At the the study of adsorption in HSE06+D4 (starting from r2SCAN's structures) level, Al1 Cu3 Pt4 (114) (I4/mmm) shows an adsorption energy ΔE_S calculated with HSE06+D4 of -1.64 eV.